Calculations on Sr2NiAuIn4 (Amm2) with r2SCAN yield a bulk modulus K of 50 GPa. Calculations on ordered FeTe0.75Se0.25 (#1) with r2SCAN+rVV10 yield a bulk modulus K of 23 GPa. With MACE-MPA-0 (machine-learned potential), we obtain for Ba2Ru3O8 (#12) a bulk modulus K of 101 GPa. Calculations on La2US5 (#62) with r2SCAN yield a bulk modulus K of 72 GPa. Calculations on C6H14N4 (#15) with r2SCAN+rVV10 yield a bulk modulus K of 12 GPa. Calculations on MnNiRhIn (#216) with r2SCAN yield a bulk modulus K of 159 GPa. With r2SCAN, we obtain for ScNi2Pd (#123) a bulk modulus K of 161 GPa. Calculations on CaMo2O4 (#63) with r2SCAN+U yield a bulk modulus K of 170 GPa.